DFT results

formula  symmetry  method  result
monoclinic Ge1 N8 Pb1 Si4  Pm, #6  r²SCAN  volume of the unit cell 164.3 Å³; number of atoms in the cell 14
DyCuGe  P63mc  HSE  volume of the unit cell (6 atoms) 113.3 Å³
hexagonal Ag2 Rb2 Se1 Te1  P-6m2, #187  N12  volume of the unit cell 193.1 Å³; number of formula units Z 1
CsBiN  C2/m  r2SCAN+SOC  volume of the unit cell 452.0 Å³; number of atoms in the cell 12
Ti2ZrSe5Te  P3m1  rev-vdW-DF2  volume of the unit cell 211.9 Å³; number of atoms in the cell 9
ThCu2P2  P-3m1  GGA-PBEsol  volume of the unit cell 87.63 Å³; number of formula units Z 1
hexagonal P2 Ti1 W1  P63/mmc, #194  GGA-PBEsol  volume of the unit cell (Z = 2) 115.3 Å³
tetragonal Hf2 In1 V1  P4/mmm, #123  revTPSS  volume of the unit cell 76.70 Å³; number of atoms in the cell 4